First-principles data

Formula, Space group, Theory, Result
LaFe4Sb12 (lanthanum iron antimonide), Im-3, optB86b-vdW, unit cell volume (34 atoms) 761.9 Å³
Li9SbAs2, Immm, DFT-r2SCAN, unit cell volume (24 atoms) 369.0 Å³
ordered CdSe0.5Te0.5, P-4m2, PET-MAD-S 1.6 (machine-learned potential), unit cell volume 128.0 Å³; number of atoms in the cell 4
Co2O14Pb3Si4, C2, PBE+U, unit cell volume (Z = 2) 595.7 Å³; volume per atom 12.95 Å³
Ag4CuGaAs, P4/mmm, DFT-PBEsol, unit cell volume (Z = 1) 118.5 Å³
ordered Ga0.5Al0.5BN2, R3m, LAK, "unit cell volume (hexagonal axes, 24 atoms) 204.9 Å³"
MnO3Ti-I, -, r2SCAN+U, unit cell volume (hexagonal axes) 327.3 Å³; number of atoms in the cell 30
rhombohedral Bi, R-3m, vdW-DF2, unit cell volume (hexagonal axes) 253.0 Å³; number of atoms in the cell 6